formula  symmetry  method  result
Ga₅Ni₂Zr₄  P2/m  DFT (r2SCAN)  ΔE_hull 127 meV atom⁻¹; cohesion energy 4.77 eV atom⁻¹; total DOS at the Fermi energy 0.48 per eV per atom; Sommerfeld parameter γ from the bare DOS at E_F 12.5 mJ/(mol K²); D_calc 7.28 g cm⁻³
O₆RhSrTe  P312  DFT (r2SCAN)  S_vib(50 K) 13.5 J/(mol K); S_vib(100 K) 45.9 J/(mol K); S_vib(200 K) 114.3 J/(mol K); S_vib(298 K) 173.7 J/(mol K); S_vib(600 K) 306.0 J/(mol K); S_vib(1000 K) 414.9 J/(mol K)
CoIr₂Ti  P4/mmm  DFT (r2SCAN)  ΔE_hull 38 meV atom⁻¹; cohesion energy 6.52 eV atom⁻¹; total DOS at the Fermi energy 0.73 per eV per atom; Sommerfeld parameter γ from the bare DOS at E_F 6.88 mJ/(mol K²); D_calc 15.08 g cm⁻³; formation energy per atom including spin-orbit coupling -0.603 eV atom⁻¹
Ca6PdZn2  Immm  DFT (r2SCAN)  ΔE_hull 83 meV atom⁻¹; cohesion energy 2.39 eV atom⁻¹; total DOS at the Fermi energy 0.80 per eV per atom; Sommerfeld parameter γ from the bare DOS at E_F 17.01 mJ/(mol K²); D_calc 2.95 g cm⁻³
Mo₃W  Pm3̄n  PBEsol+DMFT  electronic specific heat coefficient C_el/T 4.680 mJ/(mol K²)
As₂MgNi₇  I4/mmm  DFT (r2SCAN)  ΔE_hull 79 meV atom⁻¹; cohesion energy 4.16 eV atom⁻¹; total DOS at the Fermi energy 0.40 per eV per atom; Sommerfeld parameter γ from the bare DOS at E_F 9.5 mJ/(mol K²); D_calc 7.71 g cm⁻³
AlRuTiV  F4̄3m  DFT (r2SCAN)  ΔE_hull 46 meV atom⁻¹; cohesion energy 5.37 eV atom⁻¹; total DOS at the Fermi energy 0.77 per eV per atom; Sommerfeld parameter γ from the bare DOS at E_F 7.20 mJ/(mol K²); D_calc 6.50 g cm⁻³
Al₇Ba₃Mg₂  R3̄m  DFT (r2SCAN)  ΔE_hull 40 meV atom⁻¹; cohesion energy 3.10 eV atom⁻¹; total DOS at the Fermi energy 0.43 per eV per atom; Sommerfeld parameter γ from the bare DOS at E_F 12.1 mJ/(mol K²); D_calc 3.62 g cm⁻³